Calculated properties

CuMgYP$_{2}$ in P3m1 by r2SCAN => m$_{e}$* 0.49 m_0
In$_{3}$Ni in Cmcm by r2SCAN => Fermi-level DOS projected onto Ni 3d orbitals (per eV per Ni atom) 0.35, Fermi-level DOS projected onto In 5s orbitals (per eV per In atom) 0.077, Fermi-level DOS projected onto In 5p orbitals (per eV per In atom) 0.20
Ni$_{6}$GeTe$_{2}$ in I4mm by r2SCAN => saturation magnetization 0.023 T, electron spin polarisation at ε$_{F}$ 6 %
Sn$_{3}$Zn$_{5}$Sr$_{2}$ in Ibam by r2SCAN => DOS at E$_{F}$ with SOC 0.28 per eV per atom
PtSe$_{2}$ (0001) [P$\bar{3}$m1]/Ti$_{3}$Al (0001) [P6$_{3}$/mmc] by r2SCAN+rVV10 => work of separation 2.13 J m-2, shortest film–substrate distance 2.40 Å, contact potential difference V$_{CPD}$ 0.61 eV
CdLiNaSiS$_{2}$Se$_{2}$ in P1 by PBEsol => static dielectric constant 8
Ag$_{5}$Sb$_{3}$ in Cmmm by r2SCAN => ρλ figure of merit along the worst transport axis 19.6 ×10⁻¹⁶ Ω m²
AgRhCa$_{2}$C in P4/mmm by r2SCAN => Fermi-level DOS projected onto Ca 3d orbitals (per eV per Ca atom) 0.27, Fermi-level DOS projected onto Rh 4d orbitals (per eV per Rh atom) 0.34, Fermi-level DOS projected onto Ag 4d orbitals (per eV per Ag atom) 0.022, Fermi-level DOS projected onto C 2p orbitals (per eV per C atom) 0.30
PuAg$_{3}$Cl$_{6}$ in R$\bar{3}$ by HSE06 => theoretical E$_{gap}$ 3.4 eV
PtKIO$_{6}$ in P312, temperature: 300 K by r2SCAN => frequency below which phonons contribute 50% of κ$_{L}$ in 100 nm grains 78 cm^-1, frequency below which phonons contribute 90% of κ$_{L}$ in 100 nm grains 220 cm^-1
ordered Sr$_{0.5}$Ca$_{0.5}$Ag$_{3}$ in Pmm2 by r2SCAN (remark: metallic, and in good metals electrons carry most of the heat) => ratio of bulk to shear moduli (K/G) 2.52, longitudinal elastic wave velocity (v$_{l}$) 2.94 km/s, v$_{t}$ 1.50 km/s, average speed of sound 1.68 km/s, Debye characteristic temperature 176 K, κ$_{ph}$,min 0.41 W/m·K
La3Cu in Cmcm, (001) surface, ending in La over LaCu by r2SCAN => Δz of surface La (positive away from the slab center) -0.46 Å